Q: What does r2SCAN give for CdMgSSe (P3m1, trigonal) (P = 2 GPa)?
A: The ε(0) is 7.5.

Q: What does r2SCAN give for AlTi3Si3O12N (R3)?
A: The ε(0) is 14.5.

Task: estimate the PBEsol result for 4H-zinc monosulfide.
Answer: ε(0) 8.9
Measurements on ZnS (β, F-43m) find a static permittivity of 8.6 (300 K).

Task: estimate the r2SCAN result for CaIn2O6Ti (R3, rhombohedral).
Answer: ε(0) 16.9

Q: What does r2SCAN give for KLi2SSbSe3 (Cm, monoclinic)?
A: The ε(0) is 7.9.

Task: estimate the r2SCAN result for FMgNaO4S (C2/c, monoclinic).
Answer: ε(0) 9.2

Task: estimate the r2SCAN and HSE06 result for CuF6Sn (P-1, triclinic).
Answer: ε(0) 5.3

Task: estimate the PBEsol+U result for Gd2MgIrO6 (P21/c).
Answer: ε(0) 20.7

Q: What does r2SCAN and r2SCAN+rVV10 give for BiNSr3 (Pm-3m, cubic)?
A: The ε(0) is 27.9.

Q: What does r2SCAN give for magnesium gallium sulfide (I-4, tetragonal)?
A: The ε(0) is 7.7.

Task: estimate the r2SCAN result for Bi2CuS5Sc (Cmc21, orthorhombic).
Answer: ε(0) 23.3

Task: estimate the r2SCAN result for ErMoO4Br (P-1).
Answer: ε(0) 9.9